## germanium carbide in P21/m
r²SCAN+rVV10 results
total magnetic moment: 0.00 μB per formula unit

## KLuZn2Ge2 in P-6m2
DFT-r2SCAN results
net magnetic moment per f.u.: 0.00 Bohr magnetons

## Sr2VCl6 in P21/c
DFT-r2SCAN results
remark: the magnetic order is undecided
M_tot: 3.00 μB per formula unit

## UFeSe3 in Cmcm
DFT-r2SCAN results
remark: other calculations of this phase find no net moment
net moment: 4.01 μB/formula unit

## Hf2NCl2 in R-3m
r²SCAN+rVV10 results
net moment per formula unit: 0.00 μB

## CoNiSn2 in Pmm2
DFT-PBE results
total magnetic moment per formula unit: 0.44 μB

## NiCuAl3 in P3m1
DFT-r2SCAN results
total spin moment: 0.00 μB per formula unit

## K4MgCl6 in R-3c
r²SCAN+rVV10 results
magnetic moment: 0.00 μB per formula unit